Computed values

VO(NO3)2 in No. 140; r2SCAN+U+rVV10; cell volume 528.0 Å³; number of formula units Z 4; volume per atom 13.20 Å³
BaSr2S3 in No. 71; GGA-PBEsol; cell volume (12 atoms) 357.5 Å³; volume per atom 29.80 Å³
ZrHfS4 in R-3m; PET-OMat-S (machine-learned potential); cell volume (hexagonal axes) 348.0 Å³; number of atoms in the cell 18
GaSnSe2 in No. 156; rev-vdW-DF2; cell volume (8 atoms) 217.3 Å³
eitelite Na2Mg(CO3)2; GGA-PBEsol; cell volume (hexagonal axes) 345.2 Å³; number of formula units Z 3
hexagonal LaBr3 in P63/m; PET-MAD-S 1.6 (machine-learned potential); cell volume 252.3 Å³; number of formula units Z 2
LaLuSi2 in Amm2; HSEsol; cell volume (8 atoms) 180.2 Å³
Y3Ni13B2 in No. 191; TPSS; cell volume 225.1 Å³; number of formula units Z 1